## rhombohedral barium tin arsenide (BaSn2As2) (space group #166), temperature: 600, doping: 20
r2SCAN with spin-orbit coupling results
peak power factor with electrons at 600 K for 10 fs: 27.0 μW/(cm K²)
conductivity mass with 10²⁰ holes per cm³ at 600 K: 0.38 mₑ
peak power factor with holes at 600 K for 10 fs: 19.0 μW/(cm K²)
peak power factor with holes at 600 K for 10 fs along the best axis: 22.3 μW/(cm K²)

## rhombohedral potassium copper phosphide (K3Cu3P2) (space group #166), temperature: 600, doping: 19
a relaxation time of 10 fs in r2SCAN results
peak power factor with electrons at 600 K for 10 fs: 43.4 μW/(cm K²)
peak power factor with holes at 600 K for 10 fs: 32.6 μW/(cm K²)

## tetragonal CaNd3ON3 (space group #123), temperature: 600, doping: 20
a relaxation time of 10 fs in r2SCAN with spin-orbit coupling results
peak power factor with electrons at 600 K for 10 fs: 10.6 μW/(cm K²)
peak power factor with holes at 600 K for 10 fs: 64.1 μW/(cm K²)

## trigonal thorium copper phosphide (ThCu2P2) (space group #164)
a relaxation time of 10 fs in r2SCAN with spin-orbit coupling results
peak power factor with electrons at 600 K for 10 fs: 32.6 μW/(cm K²)
peak power factor with holes at 600 K for 10 fs: 45.7 μW/(cm K²)